{"compound": "triclinic MgV2O4", "space_group": "P-1, no. 2", "method": "r2SCAN+U", "K_0 [GPa]": 149}
{"compound": "triclinic C7H9Cl4Hg2NO", "space_group": "P-1, no. 2", "method": "r2SCAN+rVV10", "K_0 [GPa]": 16}
{"compound": "tetragonal Ni3Pd", "space_group": "I4/mmm, no. 139", "method": "MACE-MPA-0 (machine-learned potential)", "K_0 [GPa]": 194}
{"compound": "tetragonal Gd3InO", "space_group": "P-4m2, no. 115", "method": "SevenNet-l3i5 (machine-learned potential)", "K_0 [GPa]": 72}